Computed values

Within QSGW, Li3NbO4 [C2/m, no. 12] is found to have a calculated minimum vertical band gap of 5.400 eV.